First-principles data

Task: estimate the MACE-MPA-0 (machine-learned potential) result for LaYSbTe in R3m.
Answer: bulk modulus 55 GPa

Task: estimate the r2SCAN shifted to the HSE06 gap result for V9Te8 in P1.
Answer: refractive index at long wavelengths 3.83, electronic permittivity 14.7, refractive index at 589 nm 4.08, birefringence at long wavelengths 0.200, birefringence at 589 nm 0.377 and onset of direct absorption at 1 per μm 0.88 eV

Task: estimate the HSE06 + spin-orbit coupling result for hole carriers in AgScSeS in R3m.
Answer: Seebeck coefficient at 900 K (doping 1e+18 per cm³) 591 μV/K, Seebeck coefficient at 900 K (doping 1e+19 per cm³) 396 μV/K, Seebeck coefficient at 900 K (doping 1e+20 per cm³) 221 μV/K and Seebeck coefficient at 900 K (doping 1e+21 per cm³) 112 μV/K

Task: estimate the r2SCAN result for Sc5Mg2Ir2Au in P4/mbm.
Answer: permittivity at 633 nm (ε1) -4.8 and permittivity at 633 nm (ε2) 16

Q: What does PBEsol give for HfCo4As2 in P42/mnm?
A: The density of states within about 0.4 eV of the Fermi level is 1.067 states/eV per atom, the spin polarisation near the Fermi level is -17.67 %, the shear modulus (Hill average) is 87.46 GPa, the Young's modulus (Hill average) is 230.2 GPa, the elastic constant C11 is 279.3 GPa and the elastic constant C12 is 187.4 GPa.

Q: What does r2SCAN+rVV10 give for C15H8Br2O3 in P-1?
A: The energy above hull is 283 meV/atom, the cohesive energy is 5.34 eV/atom and the density is 2.02 g/cm³.

Q: What does r2SCAN give for Pd5As in C2/m?
A: The shear modulus is 45.4 GPa, the Young's modulus is 125 GPa, the Poisson ratio is 0.37, the density is 11.1 g/cm³, the hydrostatic bulk modulus is 165 GPa and the universal anisotropy index is 0.57.
When Pd5As (monoclinic) is measured, the density is 11.33 g/cm³ (single crystal, measured density).

Task: estimate the r2SCAN result for Co2Ni13 in P-1.
Answer: mean Bader basin volume (Co) 10.3 Å³ and mean Bader basin volume (Ni) 10.6 Å³

Q: What does r2SCAN give for Mn2VS4 in P-1 (remark: without LO-TO splitting)?
A: The top optical phonon is 349 cm-1.

Task: estimate the r2SCAN result for CePtZn in Pnma.
Answer: mean Bader basin volume (Ce) 20.2 Å³, mean Bader basin volume (Pt) 26.1 Å³ and mean Bader basin volume (Zn) 15.4 Å³

Task: estimate the phonons at Γ and the response to a field (r2SCAN) result for In18O19 in Imm2 (temperature: 900, bands: hse06, carriers: electrons, doping: 19).
Answer: static permittivity, as AMSET was given it 11.0 and polar phonon's effective energy 48 meV

Q: What does r2SCAN give for NbFe4Al3 in P4/mmm?
A: The mean interband ε2 from 800 to 2500 nm is 26.

Q: What does r2SCAN give for Gd2HfO5 in Cmcm?
A: The density is 7.42 g/cm³, the energy above competing phases is 55 meV/atom and the cohesive energy is 7.30 eV/atom.

Q: What does PBEsol give for Au5FCl4 in I4/mmm?
A: The volume is 27 Å³/atom.

Q: What does r2SCAN+rVV10 give for Ba2GeTe2S2 in P21/m (for T = 300 K)?
A: The cubic forces at classical thermal displacements percent of harmonic is 20, the four phonon percent of heat carrying phonons scattering is 10 and the tunnelling percent of conductivity is 7.

Q: What does r2SCAN+U+rVV10 give for Co2B6O9ClF2(NO3) in P3?
A: The shear modulus is 33 GPa and the Young's modulus is 85 GPa.

Task: estimate the r2SCAN result for CrNi9Sn2 in P4/mmm.
Answer: electrons per atom (filled shells, Cr 3d) 5.1, band centre from the Fermi level (filled shells, Cr 3d) -2.47 eV, electrons per atom (filled shells, Ni 3d) 8.9, band centre from the Fermi level (filled shells, Ni 3d) -1.91 eV, electrons per atom (filled shells, Sn 5s) 1.5 and band centre from the Fermi level (filled shells, Sn 5s) -8.69 eV

Task: estimate the r2SCAN result for Y2CoIr3P4 in P-4m2.
Answer: resistivity times mean free path along worst axis 29.9 ×10⁻¹⁶ Ω m²

Q: What does r2SCAN+rVV10 give for Zr3GeTe3 in I4132?
A: The elastic constant (C11) is 166 GPa, the elastic constant (C12) is 20.2 GPa and the elastic constant (C44) is 33.9 GPa.

Q: What does r2SCAN+rVV10, against HSE06's band edges give for Sn on Sb's site in Sb16Se21S3 in P-1?
A: The defect's deepest level, from the nearer band edge is 0.45 eV, the defect's donor level, below the conduction-band bottom is 1.03 eV, the defect's acceptor level, above the valence-band top is 0.45 eV, the defect's classical barrier to capture is 0.30 eV and the peak energy of the acceptor's emission is 0.70 eV.

Q: What does r2SCAN+rVV10 give for the hexagonal Nb5N6 (0001)/cubic InAs (111)A interface?
A: The shortest distance across is 2.60 Å and the interface dipole is -0.120 eV.

Task: estimate the r2SCAN+U result for Ca2CrF6 in P21/c.
Answer: volume 16 Å³/atom

Q: What does r2SCAN give for MgPd5P2 in Immm?
A: The shear modulus is 25.2 GPa, the Young's modulus is 71.0 GPa, the Poisson ratio is 0.41, the density is 8.14 g/cm³, the hydrostatic bulk modulus is 125 GPa and the universal anisotropy index is 2.8.

Q: What does r2SCAN give for KBaAsO4 in Pnma?
A: The energy of formation is -2.3 eV/atom.

Task: estimate the r2SCAN+rVV10 result for tetragonal TlInSe2 (for T = 300 K).
Answer: lattice thermal conductivity within one 100 nm grain (a) 0.33 W/(m K), lattice thermal conductivity within one 100 nm grain (b) 0.33 W/(m K) and lattice thermal conductivity within one 100 nm grain (c) 1.4 W/(m K)

Task: estimate the HSE06 result for the point defect V_Ta in M'-YTaO4.
Answer: transition level above valence band (0/-1) 2.16 eV, transition level below conduction band (0/-1) 3.51 eV, transition level above valence band (-1/-5) 2.79 eV and transition level below conduction band (-1/-5) 2.88 eV

Task: estimate the r2SCAN result for rock-salt YTe in Fm-3m.
Answer: shear modulus 26 GPa and Young's modulus 69 GPa

Task: estimate the r2SCAN+rVV10 result for C16H16N6O8 in C2.
Answer: electrons per atom (filled shells, N 2p) 3.0 and band centre from the valence band top (filled shells, N 2p) -6.79 eV

Q: What does r2SCAN+rVV10 give for Ba2SbO2SBr in P21/m?
A: The nearest neighbours (Sb–O) is 1.94 Å, the nearest neighbours (Sb–S) is 2.44 Å, the nearest neighbours (Ba–O) is 2.61 Å and the nearest neighbours (Ba–Br) is 3.41 Å.

Task: estimate the r2SCAN result for Bi6IrO12 in R3.
Answer: density 8.49 g/cm³, cohesive energy 3.80 eV/atom and states at Fermi level 0.226 per eV per atom

Task: estimate the phonons alone in r2SCAN, at 300 K result for Ti2C in Fd-3m.
Answer: mean free path of electrons at 300 K 9.5 nm and phonon-limited resistivity at 300 K 27.22 μΩ cm

Q: What does r2SCAN+U give for Rb3U3Ge2O13 in P-62c?
A: The energy of formation is -2.8 eV/atom.